Simulation summary

BaNbV2O8 (space group P-3m1) by r2SCAN+U → transport spin polarization P_t 100 %
BaPd8P2 (space group C2/m, #12) by DFT-r2SCAN → abs. cross section per particle volume (small sphere in water, 400–700 nm) 18 μm²/μm³, abs. cross section per particle volume (small sphere in water, 700–1350 nm) 5.5 μm²/μm³